{"compound": "Ga2CuRh4Cr", "space_group": "P4/mmm, No. 123", "method": "GGA-PBEsol", "unit cell volume (Z = 1) [Å³]": 104.6, "volume per atom [Å³]": 13.07}
{"compound": "Mo2WTa3", "space_group": "P4/mmm, No. 123", "method": "vdW-DF3-opt1", "unit cell volume [Å³]": 98.67, "number of formula units Z": 1}
{"compound": "Zn3Al", "space_group": "P4/mmm", "method": "MACE-MPA-0 (machine-learned potential)", "unit cell volume (4 atoms) [Å³]": 62.30}
{"compound": "TlMgCa", "space_group": "P-62m, No. 189", "method": "r2SCAN meta-GGA", "unit cell volume (Z = 3) [Å³]": 243.2, "volume per atom [Å³]": 27.02}
{"compound": "In3As2", "space_group": "R-3m, No. 166", "method": "vdW-DF3-opt2", "unit cell volume (hexagonal axes, Z = 3) [Å³]": 369.6}
{"compound": "DyRb3O3", "space_group": "C2/m, No. 12", "method": "r²SCAN+rVV10", "unit cell volume (Z = 4) [Å³]": 652.1}
{"compound": "NaPb2LaTi4O12", "space_group": "P-42m", "method": "GGA-PBE", "unit cell volume [Å³]": 243.3, "number of atoms in the cell": 20, "volume per atom [Å³]": 12.17}
{"compound": "GaAl2Fe3", "space_group": "P-3m1, No. 164", "method": "DFT-LDA", "unit cell volume [Å³]": 67.05, "number of atoms in the cell": 6}